Calculated properties

| Crystal | Space group | System | Functional | Calculated E_gap [eV] | lab value |
|---|---|---|---|---|---|
| LaSeS | Cm, #8 | - | evGW@r2SCAN | 3.02 | - |
| SnTi5Ag12S18 | P3, #143 | - | HSE06 | 1.56 | - |
| C14H8F6N2 | P21/c, #14 | - | r2SCAN+rVV10 | 2.09 | - |
| TiCl3 (titanous chloride) | P-1, #2 | - | HSE06 | 2.58 | - |
| Ni2HfP2 | P-3m1, #164 | - | PBEsol | 0.00 | - |
| K2Sc2As2O | I4/mmm | - | HSE06 | 0.60 | - |
| C16H13IN2O | P-1, #2 | - | HSE06 | 4.09 | - |
| ZnTe (zinc telluride) | P6422, #181 | +0.75% uniaxial strain along [0001] | HSE06 | 1.33 | unstrained ZnTe (zinc blende, F-43m): band gap = 2.25 eV |
| LiNaGeTeO6 | R3, #146 | +2% biaxial strain in the (0001) plane, other dimensions held | GW (G0W0 from r2SCAN) | 5.75 | - |
| GaAu2RuSc4 | R-3m, #166 | - | AM05 | 0.00 | - |
| KCuTcCl6 | P-31c | - | r2SCAN+rVV10 | 0.34 | - |
| Pb3Ca2O8 | C2/m, #12 | at 5 GPa | vdW-DF3-opt2 | 1.17 | - |